Computed values

crystal & symmetry & system & functional & remark & ΔE_sub [eV] \\
\hline
WTa₂Zr₂C₅ & C2/m & boron replacing carbon (next to 3 Ta and 3 Zr), substitution level 1/15 & HSE06 & - & 0.53 \\
CsHg2InSe4 & I222 & As substituting for Se, 1 in 16 & HSE06 & - & 1.73 \\
chalcopyrite zinc tin diarsenide & - & tellurium replacing zinc, substitution level 1/8 & WC & doubtful: it includes the strain energy of another functional's geometry & 2.73 \\
L12 InPt₃ & Pm3̄m & gold replacing platinum, substitution level 1/24 & PBEsol & - & 0.26 \\